Calculated properties

* AuGaTe2 (space group I-42d): MS1 volume of the unit cell (Z = 4) 472.3 Å³
* Si3C4 (space group Pbam): r2SCAN+rVV10 volume of the unit cell (Z = 8) 562.2 Å³, volume per atom 10.04 Å³
* CdTiGa2 (space group P4/mmm, no. 123): PBEsol volume of the unit cell (Z = 1) 65.40 Å³
* MgZnSn2O6 (space group R3, no. 146): SevenNet-l3i5 (machine-learned potential) volume of the unit cell (hexagonal axes) 355.0 Å³, number of atoms in the cell 30
* YAlN2 (space group I41/amd, no. 141): r2SCAN volume of the unit cell 189.7 Å³, number of formula units Z 4
* YPd7Si2 (space group I4/mmm, no. 139): r2SCAN volume of the unit cell 320.9 Å³, number of formula units Z 2
* TlInSe2 (space group R-3m): r2SCAN volume of the unit cell (hexagonal axes, 12 atoms) 327.1 Å³
* AgNiAuO4 (space group Imma, no. 74): r2SCAN+U volume of the unit cell (Z = 4) 346.6 Å³
* Ir3Au (space group I4/mmm, no. 139): MACE-MPA-0 (machine-learned potential) volume of the unit cell 119.4 Å³, number of atoms in the cell 8
* RbMn2VO7 (space group P2/c, no. 13): PBE+U volume of the unit cell (Z = 2) 277.4 Å³, volume per atom 12.61 Å³
* CdHg3Zn2Se6 (space group P3m1, no. 156): r2SCAN volume of the unit cell (Z = 1) 326.2 Å³, volume per atom 27.18 Å³
* Mn6AlGaC2 (space group Fm-3m): r2SCAN (remark: doubtful) volume of the unit cell 500.9 Å³, number of formula units Z 4
* Sc2AlN3 (space group C2/m): PET-OMat-S (machine-learned potential) volume of the unit cell (24 atoms) 254.1 Å³
* Ag11Sb (space group C2/m): r2SCAN volume of the unit cell 867.4 Å³, number of formula units Z 4
* Rb6MnTe4 (space group P63mc, no. 186): r2SCAN+rVV10 volume of the unit cell 949.3 Å³, number of atoms in the cell 22
* CuNiAl (space group Pmmm, no. 47): PBE volume of the unit cell (Z = 1) 43.64 Å³